Mg2Ta2O7 in P-1, (010) surface, 15.4-Å-thick slab by DFT-r2SCAN -> surface energy 0.99 J/m²
Y5P4Sb in R-3m, (11-20) surface, 8.0 Å film by PET-OMat-S (machine-learned potential) -> surface energy 1.28 J/m²
phosphoryl dibromide fluoride in Pnma, (201) surface by r²SCAN+rVV10 -> surface energy 0.10 J/m²
CaMo2O4 in Fd-3m, (100) surface by r²SCAN+U -> surface energy 1.29 J/m²
Bi3Ti3O11 in Pn-3, (110) surface by DFT-r2SCAN -> surface energy 0.85 J/m²
Tc2Si in I4/mmm, (103) surface by DFT-r2SCAN -> surface energy 2.34 J/m²
ScRh3Ga2 in Cmmm, (010) surface by DFT-r2SCAN -> surface energy 1.67 J/m²
NbWB3 in Cmcm, (010) surface, terminated by W over B by DFT-r2SCAN -> surface energy 3.11 J/m²